Calculated properties

HgZnCd$_{3}$STe$_{4}$ [P1, #1] was studied in GAM, where its cell volume V (10 atoms) equals 345.3 Å³.

Pb3Zn2Te5 [I-4m2] was studied in PET-MAD-S 1.6 (machine-learned potential), where its unit cell volume (Z = 2) equals 775.8 Å³ and its volume per atom equals 38.79 Å³.

Within HSE06, BeSeO4 [I-4] is found to have a cell volume V of 159.7 Å³, a number of atoms in the cell of 12 and a volume per atom of 13.31 Å³.

Within vdW-DF3-opt2, InGa2Se3 [P-31m] is found to have a unit cell volume of 318.6 Å³, a number of formula units Z of 2 and a volume per atom of 26.55 Å³.